r²SCAN gives MgAlTiS<sub>4</sub> (Imma) a total magnetic moment per atom of 0.00 Bohr magnetons per atom.
r²SCAN gives BaCo2Sn2 (C2/c) a total magnetic moment per atom of 0.00 Bohr magnetons per atom.
Experimentally, Fe3O4 (Fd-3m) has a saturation moment per atom of 0.6 μB (spinel). r²SCAN predicts that magnetite (ferrosoferric oxide) (Fd-3m) has a total magnetic moment per atom of 0.57 Bohr magnetons per atom.
HSE predicts that PtMnTe4 (P2/m) (remark: not the ground state) has a total magnetic moment per atom of 0.57 Bohr magnetons per atom.
rVV10 gives FeNb<sub>2</sub>Te<sub>3</sub>S<sub>3</sub> (Cm) a total magnetic moment per atom of 0.24 Bohr magnetons per atom.
r²SCAN+rVV10 predicts that Ti<sub>2</sub>Ni<sub>3</sub>As<sub>4</sub> (Pm) (remark: the magnetic order is undecided) has a total magnetic moment per atom of 0.01 Bohr magnetons per atom.
GGA-PBEsol predicts that SrVAlS<sub>4</sub> (P4/nbm) has a total magnetic moment per atom of 0.29 Bohr magnetons per atom.
r²SCAN gives Na<sub>2</sub>MgGeO<sub>4</sub> (Pc) a total magnetic moment per atom of 0.00 Bohr magnetons per atom.